{"formula": "HfVInC", "sg": "P63mc", "xc": "r2SCAN", "absorption of a small sphere in water (400 to 700 nm) [μm²/μm³]": 14, "absorption of a small sphere in water (700 to 1350 nm) [μm²/μm³]": 4.2}
{"formula": "Sc2Cu2Bi", "sg": "P4/mbm, #127", "xc": "r2SCAN", "absorption of a small sphere in water (400 to 700 nm) [μm²/μm³]": 13, "absorption of a small sphere in water (700 to 1350 nm) [μm²/μm³]": 4.9}
{"formula": "Ti3Fe2In", "sg": "P4/mmm, #123", "xc": "r2SCAN", "absorption of a small sphere in water (400 to 700 nm) [μm²/μm³]": 12, "absorption of a small sphere in water (700 to 1350 nm) [μm²/μm³]": 4.7}
{"formula": "SrPtBi2", "sg": "Cmmm", "xc": "r²SCAN+rVV10", "absorption of a small sphere in water (400 to 700 nm) [μm²/μm³]": 19, "absorption of a small sphere in water (700 to 1350 nm) [μm²/μm³]": 5.4}